With DFT (r2SCAN), we obtain for Rh₂AgCu₃ (P4/mmm) a unit cell volume of 79.93 Å³ and a number of formula units Z of 1.
With SevenNet-0 (machine-learned potential), we obtain for CoAu₂Sn₄ (P1̄) a unit cell volume (7 atoms) of 156.5 Å³.
With DFT (r2SCAN), we obtain for perovskite InCrO₃ (remark: not the ground state) a unit cell volume of 210.1 Å³, a number of formula units Z of 4 and a volume per atom of 10.51 Å³.
Calculations on Ta2ZrN3 (P-62c) with PET-OMat-S (machine-learned potential) yield a unit cell volume (12 atoms) of 144.9 Å³.